{"formula": "Ag2 Sb1", "sg": "C2/m, monoclinic", "xc": "r2SCAN meta-GGA", "E_form [eV/atom]": 0.10}
{"formula": "Ga1 In2 Pb5 Tl2", "sg": "P4/mmm, tetragonal", "xc": "GGA-PBEsol", "E_form [eV/atom]": 0.01}
{"formula": "Se4 Sn3 Sr1", "sg": "Cmmm, orthorhombic", "xc": "PET-OMat-S (machine-learned potential)", "E_form [eV/atom]": -0.82}
{"formula": "Hf1 Sc8", "sg": "I4/mmm, tetragonal", "xc": "r2SCAN meta-GGA", "E_form [eV/atom]": 0.09}
{"formula": "C24H15F6O8PS8", "sg": "P-1", "xc": "r2SCAN+rVV10", "E_form [eV/atom]": -0.52}
{"formula": "B12 F1 Hf1 N2 Sc8", "sg": "R3m, rhombohedral", "xc": "GGA-PBEsol", "E_form [eV/atom]": -1.25}
{"formula": "Ge2 Nb1 Si2 Ti1", "sg": "F222, orthorhombic", "xc": "r2SCAN meta-GGA", "E_form [eV/atom]": -0.42}
{"formula": "In1 Nb2", "sg": "I4/mmm, tetragonal", "xc": "PET-OMat-S (machine-learned potential)", "E_form [eV/atom]": 0.02}
{"formula": "Hg2 Mg3 Na1", "sg": "Pmma, orthorhombic", "xc": "r2SCAN meta-GGA", "E_form [eV/atom]": -0.20}
{"formula": "Cr1 Ta2 W1", "sg": "P4/mmm, tetragonal", "xc": "r2SCAN meta-GGA", "E_form [eV/atom]": 0.02}
{"formula": "La1 S2 Y1", "sg": "R3m, rhombohedral", "xc": "r2SCAN meta-GGA", "E_form [eV/atom]": -2.30}
{"formula": "MnGa2", "sg": "P6/mmm", "xc": "rSCAN", "remark": "doubtful: it includes the strain energy of another functional's geometry", "E_form [eV/atom]": -0.01}
{"formula": "Al1 Ge2 La1 Li1", "sg": "I-4m2, tetragonal", "xc": "r2SCAN meta-GGA", "E_form [eV/atom]": -0.65}
{"formula": "B2 O2 S1", "sg": "P2_1/m, monoclinic", "xc": "r2SCAN+rVV10", "E_form [eV/atom]": -1.84}
{"formula": "As1 Ga1 Hg1 Te1", "sg": "P3m1, trigonal", "xc": "r2SCAN meta-GGA", "E_form [eV/atom]": -0.21}
{"formula": "Ag1 Au1 In1 Ni1", "sg": "F-43m, cubic", "xc": "BLYP", "E_form [eV/atom]": 0.04}
{"formula": "C3 Ce2 Fe17", "sg": "R-3m, rhombohedral", "xc": "r2SCAN meta-GGA", "E_form [eV/atom]": -0.02}
{"formula": "Nb5 Si3", "sg": "I4/mcm, tetragonal", "xc": "PET-OMATPES (a learned potential that was trained on r2SCAN), at its own relaxed structure and not DFT's", "E_form [eV/atom]": -0.71, "measured": "formation enthalpy = -116 kcal/mol (298 K)"}
{"formula": "Pd1 Zn3 Zr12", "sg": "P4/mmm, tetragonal", "xc": "r2SCAN meta-GGA", "E_form [eV/atom]": -0.13}
{"formula": "BaCuRuO5", "sg": "P-1", "xc": "r2SCAN meta-GGA", "E_form [eV/atom]": -1.47}
{"formula": "Ga1 Pd1 S8 W4", "sg": "F-43m, cubic", "xc": "GGA-PBEsol", "E_form [eV/atom]": -0.58}
{"formula": "Se3 Sn4 Te1", "sg": "Pm, monoclinic", "xc": "r2SCAN+rVV10", "E_form [eV/atom]": -0.42}
{"formula": "TlCu(CO3)(OH)", "sg": "P6_3/m, hexagonal", "xc": "r2SCAN+rVV10", "E_form [eV/atom]": -1.14}
{"formula": "As1 Na1 Se2", "sg": "Pbca, orthorhombic", "xc": "SCAN", "E_form [eV/atom]": -0.64}